Calculated properties

monoclinic K2Ga2As2O (space group C2/m) by r2SCAN → electron density-of-states effective mass 0.70 mₑ, effective DOS N_c (T = 300 K) 1.5e+19 cm⁻³, energy difference between the first and second conduction bands 1.32 eV, effective mass of a hole (m*_h) 0.57 mₑ, hole density-of-states effective mass 2.7 mₑ, effective DOS N_v (T = 300 K) 1.1e+20 cm⁻³
rhombohedral Li4Dy3HoTe8 (space group R-3m) by r2SCAN+rVV10 → electron density-of-states effective mass 1.0 mₑ, effective DOS N_c (T = 300 K) 2.5e+19 cm⁻³, energy difference between the first and second conduction bands 0.00 eV, effective mass of a hole (m*_h) 0.57 mₑ, hole density-of-states effective mass 1.7 mₑ, effective DOS N_v (T = 300 K) 5.7e+19 cm⁻³
orthorhombic Na2LiVO4 (space group Pmn21) by r2SCAN → electron density-of-states effective mass 21 mₑ, effective DOS N_c (T = 300 K) 2.4e+21 cm⁻³, energy difference between the first and second conduction bands 0.00 eV, effective mass of a hole (m*_h) 7.2 mₑ, hole density-of-states effective mass 9.3 mₑ, effective DOS N_v (T = 300 K) 7.1e+20 cm⁻³
monoclinic AgPtF5 (space group C2/c) by r2SCAN → electron density-of-states effective mass 4.9 mₑ, effective DOS N_c (T = 300 K) 2.7e+20 cm⁻³, energy difference between the first and second conduction bands 1.52 eV, effective mass of a hole (m*_h) 5.9 mₑ, hole density-of-states effective mass 14 mₑ, effective DOS N_v (T = 300 K) 1.3e+21 cm⁻³
rhombohedral MgHgSeS (space group R3m) by r2SCAN+rVV10 → electron density-of-states effective mass 0.11 mₑ, effective DOS N_c (T = 300 K) 9e+17 cm⁻³, energy difference between the first and second conduction bands 2.43 eV, effective mass of a hole (m*_h) 0.73 mₑ, hole density-of-states effective mass 1.8 mₑ, effective DOS N_v (T = 300 K) 6.3e+19 cm⁻³
monoclinic CsKSnS3 (space group C2/m) by r2SCAN+rVV10 → electron density-of-states effective mass 1.1 mₑ, effective DOS N_c (T = 300 K) 3e+19 cm⁻³, energy difference between the first and second conduction bands 0.10 eV, effective mass of a hole (m*_h) 2.4 mₑ, hole density-of-states effective mass 4.0 mₑ, effective DOS N_v (T = 300 K) 2e+20 cm⁻³
SmZrF7 (space group P21) by r2SCAN → electron density-of-states effective mass 5.3 mₑ, effective DOS N_c (T = 300 K) 3.1e+20 cm⁻³, energy difference between the first and second conduction bands 0.00 eV, effective mass of a hole (m*_h) 23 mₑ, hole density-of-states effective mass 17 mₑ, effective DOS N_v (T = 300 K) 1.8e+21 cm⁻³
monoclinic Fe2CrCl8 (space group Cm) by r2SCAN+U+rVV10 → electron density-of-states effective mass 12 mₑ, effective DOS N_c (T = 300 K) 9.8e+20 cm⁻³, gap to the next-higher conduction band in the same spin channel 0.00 eV, spin splitting between the conduction band edges 1.96 eV, effective mass of a hole (m*_h) 12 mₑ, hole density-of-states effective mass 8.4 mₑ
triclinic (C6H10O4N2)Cl2 (space group P-1) by r2SCAN+rVV10 → electron density-of-states effective mass 3.5 mₑ, effective DOS N_c (T = 300 K) 1.6e+20 cm⁻³, energy difference between the first and second conduction bands 1.06 eV, effective mass of a hole (m*_h) 12 mₑ, hole density-of-states effective mass 11 mₑ, effective DOS N_v (T = 300 K) 9.4e+20 cm⁻³
trigonal CaAg2S2 (space group P-3m1) by r2SCAN → electron density-of-states effective mass 0.21 mₑ, effective DOS N_c (T = 300 K) 2.5e+18 cm⁻³, energy difference between the first and second conduction bands 2.19 eV, effective mass of a hole (m*_h) 0.98 mₑ, hole density-of-states effective mass 3.6 mₑ, effective DOS N_v (T = 300 K) 1.7e+20 cm⁻³
delta′-SrSiO3 by r2SCAN → electron density-of-states effective mass 0.44 mₑ, effective DOS N_c (T = 300 K) 7.3e+18 cm⁻³, energy difference between the first and second conduction bands 1.01 eV, effective mass of a hole (m*_h) 9.4 mₑ, hole density-of-states effective mass 11 mₑ, effective DOS N_v (T = 300 K) 9.1e+20 cm⁻³
rhombohedral IrI3 (space group R-3) by r2SCAN+rVV10 → electron density-of-states effective mass 7.9 mₑ, effective DOS N_c (T = 300 K) 5.5e+20 cm⁻³, energy difference between the first and second conduction bands 0.00 eV, effective mass of a hole (m*_h) 1.5 mₑ, hole density-of-states effective mass 4.6 mₑ, effective DOS N_v (T = 300 K) 2.5e+20 cm⁻³
ZnCoPu2O8 (space group Cmmm) by r2SCAN+U → electron density-of-states effective mass 7.4 mₑ, effective DOS N_c (T = 300 K) 5e+20 cm⁻³, gap to the next-higher conduction band in the same spin channel 0.03 eV, effective mass of a hole (m*_h) 4.1 mₑ, hole density-of-states effective mass 7.5 mₑ, effective DOS N_v (T = 300 K) 5.1e+20 cm⁻³
trigonal SrPtNpO6 (space group P-31c) by r2SCAN → electron density-of-states effective mass 9.0 mₑ, effective DOS N_c (T = 300 K) 6.8e+20 cm⁻³, gap to the next-higher conduction band in the same spin channel 0.00 eV, spin splitting between the conduction band edges 0.09 eV, effective mass of a hole (m*_h) 2.1 mₑ, hole density-of-states effective mass 2.6 mₑ
orthorhombic CuAl2Si2O7F2 (space group Pnma) by r2SCAN → electron density-of-states effective mass 21 mₑ, effective DOS N_c (T = 300 K) 2.4e+21 cm⁻³, gap to the next-higher conduction band in the same spin channel 0.00 eV, effective mass of a hole (m*_h) 44 mₑ, hole density-of-states effective mass 19 mₑ, effective DOS N_v (T = 300 K) 2.1e+21 cm⁻³
Li3MnRhO6 (space group C2) by r2SCAN+U → electron density-of-states effective mass 8.6 mₑ, effective DOS N_c (T = 300 K) 6.4e+20 cm⁻³, gap to the next-higher conduction band in the same spin channel 0.08 eV, spin splitting between the conduction band edges 2.34 eV, effective mass of a hole (m*_h) 3.8 mₑ, hole density-of-states effective mass 6.1 mₑ
cubic SrCaAuSb (space group F-43m) by r2SCAN+rVV10 → electron density-of-states effective mass 1.6 mₑ, effective DOS N_c (T = 300 K) 4.9e+19 cm⁻³, energy difference between the first and second conduction bands 0.51 eV, effective mass of a hole (m*_h) 0.15 mₑ, hole density-of-states effective mass 0.74 mₑ, effective DOS N_v (T = 300 K) 1.6e+19 cm⁻³
rhombohedral K3Li3As2 (space group R-3m) by r2SCAN+rVV10 → electron density-of-states effective mass 0.22 mₑ, effective DOS N_c (T = 300 K) 2.5e+18 cm⁻³, energy difference between the first and second conduction bands 0.91 eV, effective mass of a hole (m*_h) 3.2 mₑ, hole density-of-states effective mass 12 mₑ, effective DOS N_v (T = 300 K) 1e+21 cm⁻³
C24H20N6O2 (space group P-1) by r2SCAN+rVV10 → electron density-of-states effective mass 5.7 mₑ, effective DOS N_c (T = 300 K) 3.4e+20 cm⁻³, energy difference between the first and second conduction bands 0.34 eV, hole density-of-states effective mass 19 mₑ, effective DOS N_v (T = 300 K) 2.1e+21 cm⁻³, energy separation between the two highest valence bands 1.10 eV
tetragonal V3O6(AsO4) (space group P-4m2) by r2SCAN+rVV10 → electron density-of-states effective mass 7.4 mₑ, effective DOS N_c (T = 300 K) 5e+20 cm⁻³, energy difference between the first and second conduction bands 0.27 eV, effective mass of a hole (m*_h) 2.0 mₑ, hole density-of-states effective mass 2.1 mₑ, effective DOS N_v (T = 300 K) 7.4e+19 cm⁻³
monoclinic LaCoF5 (space group C2/c) by r2SCAN+U → electron density-of-states effective mass 23 mₑ, effective DOS N_c (T = 300 K) 2.9e+21 cm⁻³, gap to the next-higher conduction band in the same spin channel 0.81 eV, hole density-of-states effective mass 25 mₑ, effective DOS N_v (T = 300 K) 3.1e+21 cm⁻³, energy separation to the next valence band of the same spin 0.15 eV
triclinic C20H13N3OS (space group P-1) by r2SCAN+rVV10 → electron density-of-states effective mass 8.6 mₑ, effective DOS N_c (T = 300 K) 6.3e+20 cm⁻³, energy difference between the first and second conduction bands 0.00 eV, effective mass of a hole (m*_h) 4.5 mₑ, hole density-of-states effective mass 7.9 mₑ, effective DOS N_v (T = 300 K) 5.6e+20 cm⁻³
FrHS2O6F2 (space group C2/c) by r2SCAN → electron density-of-states effective mass 0.53 mₑ, effective DOS N_c (T = 300 K) 9.6e+18 cm⁻³, energy difference between the first and second conduction bands 1.54 eV, effective mass of a hole (m*_h) 13 mₑ, hole density-of-states effective mass 14 mₑ, effective DOS N_v (T = 300 K) 1.3e+21 cm⁻³
trigonal Nb3Br7Cl (space group P3m1) by r2SCAN+rVV10 → electron density-of-states effective mass 8.2 mₑ, effective DOS N_c (T = 300 K) 5.9e+20 cm⁻³, gap to the next-higher conduction band in the same spin channel 0.21 eV, effective mass of a hole (m*_h) 9.1 mₑ, hole density-of-states effective mass 10 mₑ, effective DOS N_v (T = 300 K) 8.2e+20 cm⁻³
monoclinic NH4MnCl3 (space group P21/c) by r2SCAN+U+rVV10 → electron density-of-states effective mass 8.1 mₑ, effective DOS N_c (T = 300 K) 5.8e+20 cm⁻³, gap to the next-higher conduction band in the same spin channel 0.00 eV, spin splitting between the conduction band edges 0.01 eV, effective mass of a hole (m*_h) 4.5 mₑ, hole density-of-states effective mass 4.6 mₑ
monoclinic RbCr3S5 (space group C2/m) by r2SCAN → electron density-of-states effective mass 2.9 mₑ, effective DOS N_c (T = 300 K) 1.3e+20 cm⁻³, gap to the next-higher conduction band in the same spin channel 0.04 eV, effective mass of a hole (m*_h) 5.6 mₑ, hole density-of-states effective mass 6.7 mₑ, effective DOS N_v (T = 300 K) 4.3e+20 cm⁻³
Na2FeReO6 (space group R-3) by r2SCAN+U → electron density-of-states effective mass 5.0 mₑ, effective DOS N_c (T = 300 K) 2.8e+20 cm⁻³, gap to the next-higher conduction band in the same spin channel 0.01 eV, effective mass of a hole (m*_h) 3.2 mₑ, hole density-of-states effective mass 6.2 mₑ, effective DOS N_v (T = 300 K) 3.8e+20 cm⁻³
GaTiTaO6 (space group P42nm) by r2SCAN → electron density-of-states effective mass 1.4 mₑ, effective DOS N_c (T = 300 K) 3.9e+19 cm⁻³, energy difference between the first and second conduction bands 0.45 eV, effective mass of a hole (m*_h) 1.8 mₑ, hole density-of-states effective mass 1.8 mₑ, effective DOS N_v (T = 300 K) 6.2e+19 cm⁻³
Cu2MnSnTe4 (space group I-42m) by r2SCAN+rVV10 → electron density-of-states effective mass 0.20 mₑ, effective DOS N_c (T = 300 K) 2.2e+18 cm⁻³, gap to the next-higher conduction band in the same spin channel 0.90 eV, effective mass of a hole (m*_h) 0.66 mₑ, hole density-of-states effective mass 1.0 mₑ, effective DOS N_v (T = 300 K) 2.6e+19 cm⁻³
trigonal Cs2AgNpI6 (space group P-3m1) by r2SCAN+rVV10 → electron density-of-states effective mass 13 mₑ, effective DOS N_c (T = 300 K) 1.2e+21 cm⁻³, gap to the next-higher conduction band in the same spin channel 0.01 eV, spin splitting between the conduction band edges 0.50 eV, effective mass of a hole (m*_h) 27 mₑ, hole density-of-states effective mass 11 mₑ
KNaCdTe2 (space group I-4m2) by r2SCAN+rVV10 → electron density-of-states effective mass 0.19 mₑ, effective DOS N_c (T = 300 K) 2e+18 cm⁻³, energy difference between the first and second conduction bands 1.43 eV, effective mass of a hole (m*_h) 0.56 mₑ, hole density-of-states effective mass 2.4 mₑ, effective DOS N_v (T = 300 K) 9.3e+19 cm⁻³
Na3TbBi2Se6 (space group C2/m) by r2SCAN+rVV10 → electron density-of-states effective mass 1.2 mₑ, effective DOS N_c (T = 300 K) 3.3e+19 cm⁻³, energy difference between the first and second conduction bands 0.67 eV, effective mass of a hole (m*_h) 0.57 mₑ, hole density-of-states effective mass 1.0 mₑ, effective DOS N_v (T = 300 K) 2.5e+19 cm⁻³